DFT results

Compound & Symmetry & Method & Remark & Result \\
\hline
a-SiN:H (52 at.% Si, 20 at.% N and 28 at.% H, ρ = 2.289 g/cm³) & - & r2SCAN with HSE06's shift & a learned potential made the glass; this method failed a lab check: refractive index & refractive index at 633 nm 3.006 \\
P2 Rb4 Se9 & C2/c & AMSET without the carriers' screening of phonons (r2SCAN's bands fitted to HSE06's, with spin-orbit coupling) & - & mobility of holes at 600 K by AMSET 0.0 cm²/(V s); peak power factor with holes at 600 K by AMSET 0.3 μW/(cm K²); Seebeck coefficient with 10¹⁹ holes per cm³ at 600 K by AMSET 545 μV/K; peak figure of merit with holes at 600 K for an assumed lattice 0.02; mobility of holes at 600 K by AMSET along the second-best axis 0.0 cm²/(V s); rate at which polar phonons scatter holes in the pure crystal at 600 K 1248.9 per ps \\